Calculated properties

| Formula | Space group | Functional | Result |
|---|---|---|---|
| orthorhombic cesium thallium palladium selenide CsTlPdSe2 | Imm2, orthorhombic | HSE | unit-cell volume 313.9 Å³; number of atoms in the cell 10 |
| Nb2CuSn | P4/mmm | SevenNet-l3i5 (machine-learned potential) | cell volume V 68.69 Å³; number of formula units Z 1 |